Computed values

- LaNbO6Sr2 (P2_1/c, no. 14): r2SCAN C44 61.3 GPa, C55 51.5 GPa, C66 66.2 GPa, C15 -3.2 GPa, C25 15.4 GPa, C35 -15.5 GPa
- Nb3Te (Pm-3n): r2SCAN C11 321 GPa, C12 104 GPa, C44 82.5 GPa
- La6PtAg5 (Cmmm): r2SCAN C11 79.0 GPa, C12 47.9 GPa, C13 49.3 GPa, C22 83.9 GPa, C23 48.5 GPa, C33 80.9 GPa
- FeIr3 (Imm2, no. 44): r2SCAN C11 578 GPa, C12 174 GPa, C13 193 GPa, C22 561 GPa, C23 196 GPa, C33 538 GPa
- Mn2S4V (P-1, no. 2): r2SCAN C11 103 GPa, C12 49.0 GPa, C13 41.9 GPa, C22 136 GPa, C23 47.6 GPa, C33 119 GPa
- As2HfZr (P-3m1, no. 164): r2SCAN C11 189 GPa, C12 90.6 GPa, C13 99.2 GPa, C33 220 GPa, C44 118 GPa, C14 0.0 GPa
- CrIn2O8Sb (Cmmm, no. 65): r2SCAN+U C11 441 GPa, C12 48.3 GPa, C13 162 GPa, C22 316 GPa, C23 119 GPa, C33 389 GPa
- Na2O8P2Th (C2/c, no. 15): r2SCAN (remark: elastically unstable) C44 3.5 GPa, C55 19.8 GPa, C66 17.2 GPa, C15 -3.3 GPa, C25 9.2 GPa, C35 10.5 GPa